At the revTPSS level, HfSn₂SiO₈ (space group Cmmm) shows a unit cell volume of 270.0 Å³ and a number of formula units Z of 2.

According to r2SCAN+rVV10, Cs3KNp2Se6 (space group C2/m) has a unit cell volume of 829.0 Å³ and a number of formula units Z of 2.

According to MACE-MPA-0 (machine-learned potential), NiSiS (space group Pca2₁) has a unit cell volume (12 atoms) of 175.2 Å³ and a volume per atom of 14.60 Å³.

According to PBE, NiAs-type MnSe (space group P63/mmc) has a unit cell volume of 76.64 Å³ and a number of formula units Z of 2.

At the r2SCAN+rVV10 level, Na2PtBr6 (space group R-3) shows a unit cell volume (hexagonal axes) of 741.7 Å³ and a number of formula units Z of 3.

At the r2SCAN+rVV10 level, Li₂ThCl₆ (space group C2/m) shows a unit cell volume (Z = 2) of 443.5 Å³ and a volume per atom of 24.64 Å³.

According to PET-OMat-S (machine-learned potential), GaAl₂N₃ (space group I4/mmm) has a unit cell volume of 106.3 Å³, a number of formula units Z of 2 and a volume per atom of 8.857 Å³.

At the r²SCAN level, Cd2TeS (space group P4/mmm) shows a unit cell volume of 97.77 Å³ and a number of formula units Z of 1.